[r2SCAN meta-GGA] Ca4FeNi2C5 [C2/m]: elastic tensor component C11 = 138 GPa, elastic tensor component C12 = 28.0 GPa, elastic tensor component C13 = 92.4 GPa, elastic tensor component C22 = 176 GPa, elastic tensor component C23 = 37.2 GPa, elastic tensor component C33 = 114 GPa
[r2SCAN meta-GGA] IrRh2Ti3 [P4/mmm]: absorption cross section per unit volume of a small sphere in water from 400 to 700 nm = 9.9 μm²/μm³, absorption cross section per unit volume of a small sphere in water from 700 to 1350 nm = 5.0 μm²/μm³
[r2SCAN meta-GGA] MoW2Nb [F-43m]: niobium 4d density of states at the Fermi energy per eV per niobium atom = 0.26, tungsten 5d density of states at the Fermi energy per eV per tungsten atom = 0.36, molybdenum 4d density of states at the Fermi energy per eV per molybdenum atom = 0.46
[r2SCAN meta-GGA] Nb6ZnTe8 [P-3]: Nb quadrupolar coupling magnitude = 27.0 MHz, highest nuclear quadrupole resonance frequency of niobium = 4.39 MHz